The (101) face of AlV (P4/mmm, No. 123) was studied in DFT (r2SCAN), where its surface energy equals 1.5 J/m^2.
Within r²SCAN+rVV10, the (11-20) face of WTeSe (R3m, No. 160) is found to have a surface energy of 1.2 J/m^2.
The (11-20) face of ordered MgSe₀.₂₅Te₀.₇₅ (R3m, No. 160) (8.9 Å film) was studied in DFT (r2SCAN), where its surface energy equals 0.4 J/m^2.
The (112) face of ordered BeTe₀.₅Se₀.₅ (P-4m2, No. 115) was studied in DFT (r2SCAN), where its surface energy equals 0.4 J/m^2.
The (010) face of TaAlCa₂O₆ (P2₁/c, No. 14) (5.4 Å film) was studied in r²SCAN+rVV10, where its surface energy equals 1.6 J/m^2.
Within DFT (r2SCAN), the (210) face of orthorhombic BeSiN₂ (Pna2₁, No. 33) is found to have a surface energy of 2.7 J/m^2.
Within DFT (PBEsol), the (110) face of Gd₂Ge₂O₇ (C2/m, No. 12) (5.5 Å film) is found to have a surface energy of 1.0 J/m^2.
The (10-10) face of CrPrTeO₆ (P-31c, No. 163) (terminated by Cr (out of CrTe), with half a layer of O, half a layer of O, Te (out of CrTe) and Pr₂O₄ beneath) was studied in r²SCAN+U, where its surface energy equals 1.4 J/m^2.
The (110) face of Cu₄ScY₅ (P4/mmm, No. 123) (9.7 Å film) was studied in DFT (PBEsol), where its surface energy equals 1.2 J/m^2.
Within DFT (r2SCAN), the (221) face of AlY₃S₆ (Cmc2₁, No. 36) is found to have a surface energy of 0.6 J/m^2.
Within DFT (PBEsol), the (311) surface of W3Os2SiC (Fd-3m) is found to have a surface energy of 3.0 J/m^2.
Within PET-OMat-S (machine-learned potential), the (10-10) face of InAgNi₂ (P-3m1, No. 164) (5.8 Å film) is found to have a surface energy of 1.1 J/m^2.
The (100) surface of YbPdIn2 (Cmcm) (ending in YbPdIn2 over YbPdIn2) was studied in DFT (r2SCAN), where its surface energy equals 1.1 J/m^2.
Within DFT (r2SCAN), the (100) face of AuCuRb₂Cl₆ (I4/mmm, No. 139) (7.0 Å film) is found to have a surface energy of 0.2 J/m^2.
The (010) surface of LaCoC (P21/c) (9.3 Å film) was studied in r²SCAN+rVV10, where its surface energy equals 1.6 J/m^2.
Within DFT (r2SCAN), the (101) face of NiMgGe (Pnma, No. 62) (Mg₂Ge-terminated, with Ni beneath) is found to have a surface energy of 1.1 J/m^2.